r2SCAN+U run on NiScSbO5 in Cc finished: cell volume V (32 atoms) = 369.6 Å³, volume per atom = 11.55 Å³
MACE-MPA-0+D3(BJ) (machine-learned potential) run on InGaSeTe in P-6m2 finished: cell volume V = 237.1 Å³, number of atoms in the cell = 8
r²SCAN run on B7P4Sb3 in R3m finished: cell volume V (hexagonal axes, Z = 3) = 603.3 Å³, volume per atom = 14.36 Å³
HISS+SOC run on Sc3Co6CdIn2 in C2/m finished: cell volume V = 357.2 Å³, number of atoms in the cell = 24, volume per atom = 14.89 Å³